tetragonal cobalt distannide (CoSn₂) in I4/mcm, tetragonal by r2SCAN → density of states within about 0.2 eV of the Fermi level 0.450 states/eV per atom